First-principles data

Crystal	Space group	Method	Remark	Result
W$_{2}$TiVO$_{8}$	Cmmm	PET-OMat-S (machine-learned potential)	not the ground state; doubtful: it relaxed to a cell whose proportions differ from the given one's by over 8%	volume of the unit cell 276.1 Å³; number of atoms in the cell 24
BaBi$_{2}$O$_{4}$	C2/m	r2SCAN+D3(BJ)	-	volume of the unit cell 535.2 Å³; number of formula units Z 4
CuHgO$_{2}$	C2/m	MACE-MPA-0 (machine-learned potential)	-	volume of the unit cell 118.4 Å³; number of atoms in the cell 8
BaZrSe$_{2}$	P6$_{3}$/mmc	DFT-r2SCAN	-	volume of the unit cell 210.1 Å³; number of atoms in the cell 8
In$_{2}$NbSbO$_{8}$	P2	CHGNet 0.3.0 (machine-learned potential)	-	volume of the unit cell (Z = 1) 151.4 Å³
HfSn$_{3}$Se$_{8}$	P$\bar{3}$m1	PBE+D3(BJ)	-	volume of the unit cell 303.9 Å³; number of formula units Z 1; volume per atom 25.32 Å³
fcc platinum	-	AM05	-	volume of the unit cell (4 atoms) 59.69 Å³
BaIn$_{3}$Bi$_{2}$	C2/m	DFT-PBEsol	-	volume of the unit cell 751.9 Å³; number of atoms in the cell 24; volume per atom 31.33 Å³
antifluorite potassium hexachlororhenate	-	DFT-r2SCAN	not the ground state	volume of the unit cell (Z = 4) 955.0 Å³
Sc$_{2}$Co$_{3}$Si$_{5}$	P4/mnc	DFT-PBEsol	-	volume of the unit cell (40 atoms) 524.4 Å³; volume per atom 13.11 Å³
B2 MgY	-	DFT-r2SCAN	-	volume of the unit cell 55.41 Å³; number of atoms in the cell 2; volume per atom 27.71 Å³
Cu$_{4}$Ge	I4/m	r2SCAN-L	-	volume of the unit cell 125.0 Å³; number of formula units Z 2; volume per atom 12.50 Å³
CaAl$_{3}$Zn	I4mm	SevenNet-0 (machine-learned potential)	-	volume of the unit cell 203.0 Å³; number of atoms in the cell 10
FeZnSn$_{2}$O$_{6}$	R3	DFT-r2SCAN	-	volume of the unit cell (hexagonal axes) 345.7 Å³; number of atoms in the cell 30
GeSi$_{2}$	Imma	DFT-PBEsol	-	volume of the unit cell (12 atoms) 250.1 Å³; volume per atom 20.84 Å³
Sr$_{2}$InRuO$_{6}$	P4$_{2}$/n	DFT-r2SCAN	-	volume of the unit cell 521.2 Å³; number of atoms in the cell 40; volume per atom 13.03 Å³
In$_{4}$TeSe$_{2}$S	Fmm2	DFT (LDA)	-	volume of the unit cell 833.9 Å³; number of formula units Z 4; volume per atom 26.06 Å³
LaRh$_{2}$GaGe	I4mm	DFT (LDA)	-	volume of the unit cell (Z = 2) 179.2 Å³
strontium hydride (SrH$_{2}$)	Fm$\bar{3}$m	DFT-r2SCAN	-	volume of the unit cell 201.8 Å³; number of atoms in the cell 12
Na$_{2}$LiCuO$_{2}$	P4$_{2}$/mnm	DFT-r2SCAN	-	volume of the unit cell 162.2 Å³; number of formula units Z 2
MgNiSn$_{2}$	Cmmm	DFT-r2SCAN	-	volume of the unit cell (8 atoms) 169.0 Å³
Mg12Co3Ru5	R3	DFT-r2SCAN	-	volume of the unit cell (hexagonal axes, Z = 3) 972.0 Å³; volume per atom 16.20 Å³
Ca4Y6Pt7Si3	Amm2	r2SCAN+rVV10	-	volume of the unit cell (Z = 2) 890.0 Å³
MgCd2O3	Cmcm	DFT-r2SCAN	-	volume of the unit cell (24 atoms) 333.4 Å³
Ag$_{2}$CuIn	P3m1	DFT-PBEsol	-	volume of the unit cell 206.0 Å³; number of atoms in the cell 12
Ga2InAsSb2	I-4m2	PET-MAD-S 1.6 (machine-learned potential)	-	volume of the unit cell 280.9 Å³; number of atoms in the cell 12; volume per atom 23.41 Å³
CdBeZn$_{2}$S$_{4}$	I$\bar{4}$2m	DFT-PBEsol	-	volume of the unit cell 303.3 Å³; number of formula units Z 2
Cs2Tl2NiPdSe4	Pmm2	DFT-HSE06	-	volume of the unit cell 306.0 Å³; number of atoms in the cell 10
TiSiO4	P2	optB88-vdW	-	volume of the unit cell (18 atoms) 276.1 Å³
Cu$_{4}$NH	P$\bar{4}$3m	PBE+D3(BJ)	-	volume of the unit cell 64.81 Å³; number of formula units Z 1
Cu$_{2}$Hg$_{2}$O$_{5}$	P$\bar{1}$	r2SCAN+rVV10	-	volume of the unit cell (72 atoms) 882.7 Å³; volume per atom 12.26 Å³
CoInAl$_{4}$	Pm	MACE-MPA-0 (machine-learned potential)	-	volume of the unit cell 103.9 Å³; number of atoms in the cell 6